Simulation summary

ZrB2(10-11)/Gd2O3(110) by r2SCAN+rVV10 (remark: this method failed a lab check: work of separation) → work of separation (WoS) 1.55 J m⁻²
monoclinic SrPdNpSe3 [P21/m, No. 11] by r2SCAN+rVV10 → minimum Pd–Se interatomic distance 2.51 Å, minimum Np–Se interatomic distance 2.78 Å, minimum Sr–Se interatomic distance 3.14 Å
YPt2In [P63/mmc] by r2SCAN → relative increase in electrical resistivity with temperature at room temperature 0.35 % per K, resistivity ρ at T = 77 K 4.5 μΩ cm, 300 K resistivity of a 8 nm line along the most conductive of the three axes 34 μΩ cm, current-weighted average electron MFP ⟨ℓ⟩ at room temperature 6.9 nm, τ_Drude (300 K) 9.4 fs, electron thermal conductivity k_e at room temperature (WF law) 32 W m-1 K-1
tetragonal Zn2GaSiAs4 [I-42m, No. 121] by r2SCAN → bare Drude plasma energy 3.30 eV, minimum principal-axis bare plasma energy ħω_p,min 2.77 eV, lowest plasmon frequency 16.34 eV, α_s (opaque sample) 66 %, daylight transmittance of a 10 nm film 73 %, bandwidth of hyperbolic dispersion 0.00 eV
monoclinic C10H5F5Fe [P21/m, No. 11] by r2SCAN with spin–orbit coupling → spin-orbit-induced spin splitting in the valence band 0.00 meV, valence-band spin-splitting constant 0.00 eV Å, conduction band spin-splitting energy 0.00 meV, conduction-band spin-splitting coefficient α 0.00 eV Å
monoclinic silver chromium thiophosphate (AgCrP2S6) [P2/c, No. 13] by r2SCAN+rVV10 → lattice vibrational free energy at 50 K 48 meV/atom, lattice vibrational free energy at 100 K 45 meV/atom, lattice vibrational free energy at 200 K 30 meV/atom, lattice vibrational free energy at 298 K 6 meV/atom, lattice vibrational free energy at 600 K -107 meV/atom, lattice vibrational free energy at 1000 K -315 meV/atom
orthorhombic Y3AlSe2 [Immm, No. 71] by r2SCAN+rVV10 → yttrium 4d density of states at the Fermi energy per eV per yttrium atom 0.28, aluminum 3p density of states at the Fermi energy per eV per aluminum atom 0.24, selenium 4p density of states at the Fermi energy per eV per selenium atom 0.037
crystalline Cr3Ru on top of amorphous HfO2, with 2 O/nm² at the interface by r2SCAN with HSE06 band edges (remark: a learned potential made the glass; doubtful) → p-type Schottky barrier height 3.842 eV
Rb2TaOCl5 [I4mm] by r2SCAN+rVV10 → calculated spin-orbit-corrected direct band-gap energy 2.94 eV
monoclinic Ag2Al2TeS3 [C2, No. 5], V_Te defect by r2SCAN with HSE06 band edges → number of unpaired spins in charge state +2 0.00, number of unpaired spins in charge state 0 0.00, number of unpaired spins in charge state -1 1, number of unpaired spins in charge state -2 0.00
monoclinic zirconia, Cl_O-Ge_Zr associate by HSE06 → E_b for (Cl_O-Ge_Zr)[+1] formed from Cl_O[+1] + Ge_Zr[0] (> 0 is attractive) 1.30 eV, E_b for (Cl_O-Ge_Zr)[-1] formed from Cl_O[+1] + Ge_Zr[-2] (> 0 is attractive) 1.06 eV
monoclinic Ca2Si5N8 [Cc, No. 9], 300 K by r2SCAN → upper cut-off frequency enclosing 50% of the integrated spectral thermal conductivity κ(ω) for 100 nm grains 118 cm⁻¹, upper cut-off frequency enclosing 90% of the integrated spectral thermal conductivity κ(ω) for 100 nm grains 518 cm⁻¹
MnPt [P4/mmm] by revTPSS → maximum magnetic moment on an individual atom 3.68 μB, net magnetization 0.00 T, magnitude of the spin polarisation P at the Fermi energy 0.00 %, ferromagnetic stabilization energy relative to the lowest competing magnetic order -330 meV per magnetic atom [experiment: ordered moment = 4.3 μB (tetragonal, for Mn, 290 K)]
monoclinic Cd2Sn2BiAs3 [C2, No. 5] by PET-OMat-S+D3(BJ) (machine-learned potential) → heat of formation 0.0 eV/atom
CsIClF [R3m] by r2SCAN+rVV10 → minimum I–F interatomic distance 2.10 Å, minimum I–Cl interatomic distance 2.53 Å, minimum Cs–F interatomic distance 3.09 Å
monoclinic Ti6O [C2/m, No. 12], B_O defect, 1 out of 4 by PBEsol → density of states within about 0.4 eV of the Fermi energy 0.961 states/eV per atom